At the r2SCAN+rVV10 level, AgAuRu2Se5 in Pc shows a net moment m per formula unit of 0.00 Bohr magnetons.